Simulation summary

PbGeO2 in No. 8 by rev-vdW-DF2 -> cell volume 281.1 Å³, number of formula units Z 4
ZrHf2GeO8 in No. 121 by r2SCAN -> cell volume (Z = 2) 259.5 Å³